Compound & Space group & Functional & Result \\
\hline
tetragonal Rb2NpS4 & No. 139 & r2SCAN+rVV10 & shear modulus 13.5 GPa; Young's modulus 35.6 GPa; Poisson ratio 0.32; density 4.15 g/cm³; hydrostatic bulk modulus 32.2 GPa; universal anisotropy index 6.4 \\
Fm-3m SrF2(111) on P-3m1 SnS2(0001) & - & r2SCAN+rVV10 & work of separation 0.23 J/m²; shortest distance across 2.98 Å; interface dipole -0.05 eV \\
rhombohedral Y8Bi3SbTe4 & No. 166 & r2SCAN+rVV10 & states at Fermi level with spin-orbit coupling 0.39 per eV per atom \\
tetragonal PtCo4 & No. 87 & GGA-PBEsol & formation energy -0.03 eV per atom \\